DFT results

crystal, space group, case, theory, "mean lattice thermal conductivity at 300 K by the Boltzmann equation in a learned potential, with one element's mass changed [W/(m K)]", "lattice thermal conductivity in its best direction at 300 K by the Boltzmann equation in a learned potential, with one element's mass changed [W/(m K)]", "lattice thermal conductivity in its worst direction at 300 K by the Boltzmann equation in a learned potential, with one element's mass changed [W/(m K)]", "ratio of the best direction's lattice thermal conductivity to the worst's at 300 K by the Boltzmann equation in a learned potential, with one element's mass changed", "mean lattice thermal conductivity with one isotope of each element at 300 K by the Boltzmann equation in a learned potential, with one element's mass changed [W/(m K)]", "mean width of the phonons, as a share of their frequency, at 300 K by the Boltzmann equation in a learned potential, with one element's mass changed [%]"
TiRh2MgO6, #146, "temperature: 300, mass of: Rh, mass: 27.0", "Boltzmann equation in PET-MAD, on a structure that the potential relaxed and DFT didn't, with Rh's mass set to 27", 13.49, 13.53, 13.46, 1.01, 13.58, 1.35